First-principles data

SCAN predicts that MgPb2SnSe3S [Pm, No. 6] has a unit cell volume of 209.2 Å³ and a number of formula units Z of 1.

PET-OMat-S+D3(BJ) (machine-learned potential) gives LiAlI4 [P21/m] a cell volume V of 440.1 Å³ and a number of atoms in the cell of 12.

PBE+U gives Cs3RbV2F12 [P-4m2, No. 115] a volume of the unit cell of 377.8 Å³, a number of atoms in the cell of 18 and a volume per atom of 20.99 Å³.

r2SCAN gives Pd6P [P21/c, No. 14] a unit cell volume of 421.1 Å³, a number of atoms in the cell of 28 and a volume per atom of 15.04 Å³.

PET-MAD-S 1.6+D3(BJ) (machine-learned potential) gives KNaGeF6 [F-43m, No. 216] a cell volume of 522.3 Å³ and a number of atoms in the cell of 36.

rev-vdW-DF2 predicts that fluorite-type purple plague has a volume of the conventional unit cell of 219.6 Å³, a number of atoms in the cell of 12 and a volume per atom of 18.30 Å³.

vdW-DF-C09 gives MgCd2Cl6 [P-31m, No. 162] a cell volume (9 atoms) of 210.3 Å³.

r²SCAN+rVV10 gives Sb(CH3)(N3)2 [P-1, No. 2] a volume of the unit cell (22 atoms) of 274.3 Å³ and a volume per atom of 12.47 Å³.

LDA predicts that rock-salt TiC [Fm-3m] has a cell volume V of 77.45 Å³ and a number of formula units Z of 4.

PET-MAD-S 1.6 (machine-learned potential) predicts that In4AsPSb2 [Pm] has a cell volume of 245.7 Å³ and a number of atoms in the cell of 8.

r²SCAN+rVV10 predicts that LiTl3Th2Te6 [C2/m, No. 12] has a unit-cell volume (Z = 2) of 846.2 Å³ and a volume per atom of 35.26 Å³.

r2SCAN gives Na3MgNbO5 [P-1] a volume of the conventional unit cell of 225.2 Å³ and a number of atoms in the cell of 20.